DFT results

Formula, Symmetry, Method, ρ(300 K) [μΩ·cm]
YAgCuSi2, I-4m2, r²SCAN, 11
damiaoite (PtIn2), -, PBEsol with spin–orbit coupling, 6
LuFe4Al8, I4/mmm, PBEsol, 22